formula & symmetry & system & theory & remark & result \\
\hline
Hf$_3$Zr$_4$TaN$_8$ & P3m1, trigonal & O-for-N substitution (O$_{N}$) (site 3 of 8), 12.5% O substitution & HSE06 hybrid DFT & - & density of states within about 0.4 eV of the Fermi energy 0.238 states/eV per atom \\
BaZn(BO$_3$)F & P$\bar{6}$, hexagonal & Al-for-Zn substitution (Al$_{Zn}$), under the most favorable growth conditions for the defect & r2SCAN with HSE06 band edges & - & formation energy ΔE$_f$ with the Fermi level at the center of the bandgap -0.26 eV \\
film of LaCuOS(001) on Gd$_3$BiO$_3$(100), lattice match 2 & - & - & r2SCAN+rVV10 with HSE06 band edges & 4f levels left out & valence-band edge of LaCuOS above that of Gd$_3$BiO$_3$ -2.57 eV; conduction-band edge of LaCuOS above that of Gd$_3$BiO$_3$ -0.337 eV \\
Ba$_3$SrMg$_2$Si$_4$O$_{14}$ & Cm, monoclinic & holes in the valence band & HSE06+SOC & The holes are so heavy that they may hop rather than move in bands, which the calculation assumes & Seebeck coefficient S at room temperature and doping concentration 1e+18 cm⁻³ 752 uV/K; Seebeck coefficient S at room temperature and doping concentration 1e+19 cm⁻³ 554 uV/K; Seebeck coefficient S at room temperature and doping concentration 1e+20 cm⁻³ 356 uV/K; Seebeck coefficient S at room temperature and doping concentration 1e+21 cm⁻³ 166 uV/K \\
orthorhombic SrZrO$_3$(101) on an orthorhombic CsPbBr$_3$(010) substrate & - & - & r2SCAN+rVV10 & - & interface separation energy 0.963 J/m²; minimum distance across the interface d$_{min}$ 2.39 Å; interface dipole -1.27 eV \\
Ba$_2$Cd$_3$Ag & R$\bar{3}$m, rhombohedral & - & DFT (PBEsol) & - & minimum optical phonon frequency ω$_{min}$ at the Γ point (imaginary modes negative) 55.33 cm^-1 \\
Bi$_2$SnSe$_4$ & Cmcm, orthorhombic & - & r2SCAN+rVV10 & - & electron effective mass along [100] 0.097 m₀; effective electron mass in the b direction 0.18 m₀; effective mass of electrons along the crystallographic c axis 1.6 m₀ \\
ilmenite-type zinc metatitanate & - & - & DFT (PBEsol) & - & minimum optical phonon frequency ω$_{min}$ at the Γ point (imaginary modes negative) 135.1 cm^-1; direction-averaged optical dielectric constant 5.903; directionally averaged long-wavelength refractive index 2.429; birefringence (n$_e$ − n$_o$) -0.236 \\
Ti$_2$RhIr & Cmcm, orthorhombic & - & r2SCAN meta-GGA & - & V/N 15 Å3/atom \\
KNaGdTaO$_5$ & P4/nmm, tetragonal & - & r2SCAN+SOC & - & net spin magnetization 0.62 T \\
ScB3O6 & C2 & electrons & r2SCAN+SOC & - & Seebeck coefficient S at room temperature and doping concentration 1e+18 cm⁻³ -656 uV/K; Seebeck coefficient S at room temperature and doping concentration 1e+19 cm⁻³ -458 uV/K; Seebeck coefficient S at room temperature and doping concentration 1e+20 cm⁻³ -261 uV/K; Seebeck coefficient S at room temperature and doping concentration 1e+21 cm⁻³ -79 uV/K \\
Ba$_2$Ni$_2$Ir & R$\bar{3}$m, rhombohedral & - & r2SCAN+rVV10 & - & crystallographic density D$_x$ 6.73 g/cc \\
Co$_2$FeAl & P4/mmm, tetragonal & - & r2SCAN meta-GGA & - & reflectance (λ = 450 nm) 54 %; reflectance (λ = 550 nm) 58 %; reflectance (λ = 633 nm) 57 %; reflectance (λ = 650 nm) 57 % \\
Rb$_3$V$_2$Cl$_2$F$_5$ & I4/mmm, tetragonal & - & r2SCAN+U shifted to the HSE06 gap & - & refractive index in the long-wavelength limit 1.59; clamped-ion dielectric permittivity ε(∞) 2.54; RI at 589 nm 1.61; birefringence Δn at long wavelengths 0.034; birefringence (λ = 589 nm) 0.037; Abbe no. 61 \\
La3TaO7 & P-1 & - & r2SCAN meta-GGA & - & C45 -2.4 GPa; C46 -5.3 GPa; C56 6.5 GPa \\
BaCaAu$_4$ & P6/mmm, hexagonal & - & r2SCAN meta-GGA & - & B$_0$ 61 GPa \\
SrCa$_4$S$_5$ & C2/m, monoclinic & 600 K & r2SCAN meta-GGA & - & third- to second-order force ratio F$_3$/F$_2$ in percent at classical thermal displacements 24; percentage contribution of four-phonon processes to the scattering of heat-carrying phonons 17; wave-like tunneling share of κ$_L$ in percent 8 \\
Li$_2$(O$_2$)Br$_2$ & C2/m, monoclinic & - & r2SCAN+rVV10 & - & enthalpy of formation -1.1 eV atom⁻¹ \\
double perovskite barium magnesium tungstate & Fm$\bar{3}$m, cubic & (110) slab, terminated by 2 O over Ba$_2$MgWO$_2$, from the bulk band edges & r2SCAN meta-GGA & - & conduction band minimum below the vacuum level 2.9 eV \\
Mg$_{12}$Zn$_{11}$SiSe$_{24}$ & Pm, monoclinic & - & HSEsol & - & net spin moment 0.0 μB per atom \\
Y$_3$Au$_2$Al$_9$ & Immm, orthorhombic & - & r2SCAN meta-GGA & - & imaginary part of the dielectric constant due to interband transitions at 3 eV 20; imaginary part of the dielectric constant due to interband transitions at 5 eV 7.1 \\
film of rhombohedral InSe(0001) on AlInAs$_2$(100) [zincblende (110)] & - & - & r2SCAN+rVV10 with HSE06 band edges & - & valence-band edge of InSe above that of AlInAs$_2$ -0.40 eV; conduction-band edge of InSe above that of AlInAs$_2$ -0.67 eV \\
Cu$_5$Mg & R32, rhombohedral & - & DFT (PBEsol) & - & computed bandgap energy 0.0 eV \\
wurtzite gallium(III) arsenide & - & shear strain of +2.25% between the [0001] and [11$\bar{2}$0] directions & PET-MAD-S 1.6 (machine-learned potential) & - & minimum optical phonon frequency ω$_{min}$ at the Γ point (imaginary modes negative) 63.35 cm^-1 \\
Na3LiTe2 & P-4m2 & - & MACE-MPA-0 (machine-learned potential) & - & B$_0$ 22 GPa \\
BaCu$_6$Al$_{12}$ & R$\bar{3}$m, rhombohedral & - & r2SCAN meta-GGA & - & unscreened Drude ħω_p 3.45 eV; lowest bare plasma energy over all polarisations 3.23 eV; position of the lowest plasmon resonance 13.51 eV; plasmonic figure of merit −ε′/ε″ at 633 nm 0.32; α$_s$ (opaque sample) 31 %; daylight transmittance of a 10 nm film 13 % \\
NaNiP3O9 & R3 & - & r2SCAN+U & - & fully spin-polarised energy range at the top of the valence band 0.02 eV; E$_{CBM}$(opposite spin) − E$_{CBM}$ 0.60 eV \\
α-CO & P213 & - & r2SCAN50 & - & computed minimum direct band gap 11.56 eV \\
NiIrCu2 & C2/m & - & r2SCAN meta-GGA & - & reflectance (λ = 450 nm) 61 %; reflectance (λ = 550 nm) 65 %; reflectance (λ = 633 nm) 66 %; reflectance (λ = 650 nm) 67 % \\
Li4GdOsO6 & C2 & - & r2SCAN meta-GGA & - & mean net atomic charge of Li from Bader analysis 0.90 e; mean net atomic charge of Gd from Bader analysis 2.09 e; mean net atomic charge of Os from Bader analysis 2.20 e; mean net atomic charge of O from Bader analysis -1.32 e \\
EuNi2Ga3 & Cmcm & - & r2SCAN meta-GGA & - & Eu-5d N(E$_F$) per eV per Eu atom 0.55; Eu-4f N(E$_F$) per eV per Eu atom 0.73; Ni-3d N(E$_F$) per eV per Ni atom 0.55; Ga-4s N(E$_F$) per eV per Ga atom 0.028; Ga-4p N(E$_F$) per eV per Ga atom 0.32 \\
CsAsO3 & P-421c & - & r2SCAN meta-GGA & - & crystallographic density D$_x$ 4.22 g/cc; energy relative to competing phases 12 meV per atom; cohesive energy (E$_{coh}$) 4.08 eV atom⁻¹ \\